Ba2La2MgTi3O12 in P1 was studied in r²SCAN, where its ΔHf equals -3.5 eV per atom. Within RPBE, Ba1 N6 in No. 11 is found to have a ΔHf of 0.0 eV per atom. As measured, Ba1 N6 (P21/m) has a formation enthalpy of -5.3 kcal/mol. Cd3HgSSe3 in P3m1 was studied in PET-MAD-S 1.6 (machine-learned potential), where its ΔHf equals -0.6 eV per atom. Within r²SCAN, Li2Ba2B15 in P4/mmm is found to have a ΔHf of -0.4 eV per atom. Within r²SCAN, Ca2 O6 Ru1 Ti1 in No. 14 is found to have a ΔHf of -2.8 eV per atom. Within r²SCAN, Rh2Al5 in P63/mmc is found to have a ΔHf of -0.8 eV per atom. Within r2SCAN+U, Ag1 Cr1 O4 V1 in No. 59 is found to have a ΔHf of -1.9 eV per atom. Within r²SCAN, F13 Hf2 Li5 in No. 12 is found to have a ΔHf of -3.6 eV per atom.